First-principles data

r2SCAN predicts that BaIr₂BP (I4mm) has a unit cell volume of 187.3 Å³ and a number of formula units Z of 2. MACE-MPA-0+D3(BJ) (machine-learned potential) gives MgSnP2O8 (C2/m) a unit cell volume (24 atoms) of 276.4 Å³. r2SCAN predicts that Hg₂SSe (Pmn2₁) has a unit cell volume of 221.9 Å³ and a number of formula units Z of 2. PBEsol predicts that Mn₆CoPtNi₄ (Amm2) has a unit cell volume (Z = 2) of 293.1 Å³. rev-vdW-DF2 predicts that PtSSe (P6₃mc) has a unit cell volume (Z = 2) of 122.5 Å³ and a volume per atom of 20.42 Å³. r2SCAN gives Ba3CaTa2O9 (P-3m1) a unit cell volume of 220.6 Å³ and a number of atoms in the cell of 15. PBEsol predicts that ZnNb₂Se₆ (P4₂/mnm) has a unit cell volume (Z = 2) of 418.9 Å³. r2SCAN gives ZrMoN2 (P-6m2) a unit cell volume (Z = 1) of 43.80 Å³. LAK gives NiAs-type nickel(II) sulfide a unit cell volume (Z = 2) of 60.32 Å³ and a volume per atom of 15.08 Å³. PET-OMAD-S (machine-learned potential) predicts that CsK₂As (Fm3̄m) has a unit cell volume (16 atoms) of 549.7 Å³. LDA predicts that 2H-ScCuO₂ (P6₃/mmc) has a unit cell volume (8 atoms) of 97.78 Å³. rVV10 predicts that ZrSnPtSe₆ (Cm) has a unit cell volume (18 atoms) of 449.3 Å³ and a volume per atom of 24.96 Å³. r2SCAN gives Sr₃Al₂Sn₄ (C2/m) a unit cell volume (18 atoms) of 534.7 Å³. r2SCAN predicts that Rb₂Sr₂NpO₆ (C2/m) has a unit cell volume of 440.7 Å³ and a number of atoms in the cell of 22. r2SCAN gives BaCo₄Ge₆ (I4̄2m) a unit cell volume (22 atoms) of 353.5 Å³. LDA gives RuNiCu (Imm2) a unit cell volume (Z = 2) of 68.89 Å³. r2SCAN predicts that CoPtNi₂Si₄ (Pm) has a unit cell volume of 100.9 Å³ and a number of formula units Z of 1. PBEsol predicts that Ta₂PtAl₃ (P6₃/mmc) has a unit cell volume of 183.0 Å³ and a number of atoms in the cell of 12. LDA predicts that CdI2-type titanium ditelluride has a unit cell volume (Z = 1) of 73.95 Å³ and a volume per atom of 24.65 Å³. PBEsol gives Li6AsSb (P-6m2) a unit cell volume of 140.1 Å³ and a number of formula units Z of 1. r2SCAN+rVV10 predicts that Zr₂TiI₆ (P2₁/m) has a unit cell volume of 584.6 Å³ and a number of atoms in the cell of 18. r2SCAN predicts that PrMgGe (P4/nmm) has a unit cell volume of 144.5 Å³ and a number of atoms in the cell of 6. r2SCAN gives LaNi₆Ga₆ (Immm) a unit cell volume of 361.4 Å³, a number of atoms in the cell of 26 and a volume per atom of 13.90 Å³. AM05 gives Ba2TlNbO6 (R-3) a unit cell volume (hexagonal axes) of 443.9 Å³ and a number of formula units Z of 3.